According to PBE+D3(BJ), BiSbSeTe2 (R3m) has a unit-cell volume (hexagonal axes) of 460.5 Å³ and a number of formula units Z of 3.
According to CAM-B3LYP, HgO (mercury oxide) (R3m) has a unit-cell volume (hexagonal axes, Z = 9) of 317.5 Å³ and a volume per atom of 17.64 Å³.
According to PET-OMAD-S (machine-learned potential), GeO4Si (I41md) has a unit-cell volume of 207.1 Å³ and a number of formula units Z of 4.
According to DFT (r2SCAN), Ga12NiY2 (P4/nbm) has a unit-cell volume of 537.9 Å³ and a number of formula units Z of 2.
At the DFT-PBEsol level, CoNb4PdTi6 (I4/mmm) shows a unit-cell volume of 379.7 Å³ and a number of formula units Z of 2.
According to DFT-PBEsol, In3AlAs4 (Pm) has a unit-cell volume of 213.7 Å³, a number of formula units Z of 1 and a volume per atom of 26.71 Å³.
At the MACE-MPA-0 (machine-learned potential) level, Pt2Ni3Sn4 (P3m1) shows a unit-cell volume (Z = 1) of 163.3 Å³ and a volume per atom of 18.15 Å³.
At the r²SCAN+D3(BJ) level, OSeZn2 (P-4m2) shows a unit-cell volume of 129.7 Å³ and a number of formula units Z of 2.